Computed values

PN2H (space group P212121), electrons by HSE06+SOC => Seebeck coefficient at 900 K and a carrier concentration of 1e+18 cm⁻³ -705 μV/K, Seebeck coefficient at 900 K and a carrier concentration of 1e+19 cm⁻³ -507 μV/K, Seebeck coefficient at 900 K and a carrier concentration of 1e+20 cm⁻³ -313 μV/K, Seebeck coefficient at 900 K and a carrier concentration of 1e+21 cm⁻³ -136 μV/K
Ni6SiGe (space group R-3m), +1.5% uniaxial strain along [0001] by PBEsol => mean atomic volume 10.8 Å³/atom
NbRuRhAl (space group I-4m2, No. 119) by HSE06 => lowest zone-centre optic mode frequency (negative when imaginary) 160.6 cm⁻¹
Li2HgHfF8 (space group I-4, No. 82) by r2SCAN+SOC => valence-band spin splitting Δv 77 meV, conduction-band spin splitting Δc 0.00 meV
Co6O5F7 (space group P1, No. 1) by r2SCAN+U => 11 component of the elastic stiffness tensor in Voigt notation 222 GPa, 12 component of the elastic stiffness tensor in Voigt notation 130 GPa, 13 component of the elastic stiffness tensor in Voigt notation 115 GPa, 22 component of the elastic stiffness tensor in Voigt notation 209 GPa, 23 component of the elastic stiffness tensor in Voigt notation 91.1 GPa, 33 component of the elastic stiffness tensor in Voigt notation 251 GPa
Zr2Pd3Au2 (space group C2/m) by r²SCAN => 11 component of the elastic stiffness tensor in Voigt notation 270 GPa, 12 component of the elastic stiffness tensor in Voigt notation 138 GPa, 13 component of the elastic stiffness tensor in Voigt notation 120 GPa, 22 component of the elastic stiffness tensor in Voigt notation 229 GPa, 23 component of the elastic stiffness tensor in Voigt notation 159 GPa, 33 component of the elastic stiffness tensor in Voigt notation 216 GPa
Sc6Sn2CO (space group Fm-3m, No. 225) by r²SCAN => L* value 64, a* coordinate in CIELAB color space 0.00, CIELAB b* -6, CIE 1976 a,b chroma 6
Nb2W3B2 (space group C2/m, No. 12) by r²SCAN (remark: metallic, and in good metals electrons carry most of the heat) => B/G 1.90, longitudinal speed of sound 6.03 km s⁻¹, vt 3.35 km s⁻¹, Debye velocity 3.73 km s⁻¹, Debye temperature θD 467 K, minimum phonon thermal conductivity 1.2 W m⁻¹ K⁻¹